Computed values

MgMoO<sub>4</sub> (C2/c)
functional: r²SCAN+rVV10
cell volume V (Z = 4): 278.9 Å³

Cd4Te3S (P-43m)
functional: DFT (LDA)
unit cell volume: 241.5 Å³
number of formula units Z: 1

Au2Ag8InSn (Cm)
functional: DFT (r2SCAN)
unit-cell volume: 438.5 Å³
number of formula units Z: 2

BaSrCaWO6 (Cm)
functional: CHGNet 0.3.0 (machine-learned potential)
conventional cell volume: 299.7 Å³
number of formula units Z: 2
volume per atom: 14.98 Å³

Fe2Pd3Cu (P4/mmm)
functional: r²SCAN+rVV10
unit cell volume: 80.43 Å³
number of atoms in the cell: 6

Nb<sub>2</sub>MoIn (P4/mmm)
functional: DFT (r2SCAN)
conventional cell volume: 72.76 Å³
number of atoms in the cell: 4

AgBiCl<sub>4</sub> (C2/m)
functional: PBE+D3(BJ)
unit cell volume (Z = 2): 330.1 Å³

Zn<sub>2</sub>As<sub>3</sub>I (C2/c)
functional: PBE+D3
unit cell volume (24 atoms): 569.5 Å³
volume per atom: 23.73 Å³

wurtzite ZnO (P63mc)
functional: DFT (LDA)
cell volume V (Z = 2): 46.07 Å³

PtS (P4<sub>2</sub>/m)
functional: DFT-PBEsol
cell volume: 268.9 Å³
number of formula units Z: 8

CrCl<sub>2</sub> (Pnnm)
functional: r²SCAN+rVV10
unit-cell volume: 132.8 Å³
number of formula units Z: 2

Heusler Co<sub>2</sub>HfSn
functional: DFT-PBE
unit cell volume (16 atoms): 245.3 Å³
volume per atom: 15.33 Å³

olivine LiFePO<sub>4</sub>
functional: DFT-PBEsol
remark: not the ground state
cell volume V (28 atoms): 285.6 Å³

Co2GaAl (P4/mmm)
functional: MACE-MPA-0 (machine-learned potential)
unit cell volume (4 atoms): 47.04 Å³

16H polytype of CdI2 (P63mc)
functional: rVV10
cell volume (24 atoms): 877.7 Å³
volume per atom: 36.57 Å³

Ta<sub>5</sub>WCo<sub>4</sub> (P4/mmm)
functional: GAM
unit cell volume (10 atoms): 148.1 Å³

V<sub>3</sub>Nb (Cmcm)
functional: PET-OMat-S (machine-learned potential)
cell volume V (16 atoms): 235.8 Å³

cubic TiBr<sub>4</sub>
functional: vdW-DF-cx
volume of the unit cell: 1424 Å³
number of formula units Z: 8
volume per atom: 35.61 Å³

CsNa2BiF6 (R3)
functional: DFT (r2SCAN)
volume of the conventional unit cell (hexagonal axes, 30 atoms): 514.7 Å³

CsCuF6 (R-3)
functional: PET-MAD-S 1.6 (machine-learned potential)
unit cell volume (hexagonal axes, 24 atoms): 401.1 Å³
volume per atom: 16.71 Å³

alpha-NaCoO<sub>2</sub>
functional: MACE-MPA-0 (machine-learned potential)
unit-cell volume (hexagonal axes, Z = 3): 120.2 Å³
volume per atom: 10.02 Å³

Ti<sub>8</sub>Fe<sub>6</sub>IrPt (I4/mmm)
functional: DFT (r2SCAN)
unit cell volume: 426.2 Å³
number of formula units Z: 2
volume per atom: 13.32 Å³

Y<sub>2</sub>Mg<sub>2</sub>Ti (I4/mmm)
functional: DFT-PBEsol
cell volume (10 atoms): 244.6 Å³

Ti7Mo (P4/mmm)
functional: DFT (r2SCAN)
volume of the unit cell: 136.3 Å³
number of formula units Z: 1

Pd<sub>13</sub>P<sub>2</sub> (P-1)
functional: DFT (r2SCAN)
volume of the unit cell: 227.4 Å³
number of atoms in the cell: 15
volume per atom: 15.16 Å³

Hf<sub>5</sub>Sn<sub>3</sub> (P6<sub>3</sub>/mcm)
functional: hybrid DFT (HSE06)
conventional cell volume (Z = 2): 349.8 Å³

rock-salt CrN (Fm-3m)
functional: DFT-PBEsol
remark: not the ground state
volume of the conventional unit cell (8 atoms): 66.42 Å³
volume per atom: 8.303 Å³

Hf<sub>4</sub>PdCu (P4/mmm)
functional: vdW-DF-cx
unit cell volume (6 atoms): 111.0 Å³
volume per atom: 18.50 Å³

GdW<sub>2</sub>N<sub>4</sub> (Pmm2)
functional: DFT (r2SCAN)
cell volume (14 atoms): 174.2 Å³

rock-salt SrO (Fm-3m)
functional: DFT-PBEsol
unit cell volume (8 atoms): 135.3 Å³

α-MoO<sub>3</sub> (Pnma)
functional: DFT (LDA)
cell volume: 191.7 Å³
number of atoms in the cell: 16
volume per atom: 11.98 Å³

CsSrCaO<sub>6</sub>Cl (R3)
functional: DFT (r2SCAN)
cell volume V (hexagonal axes, Z = 3): 463.4 Å³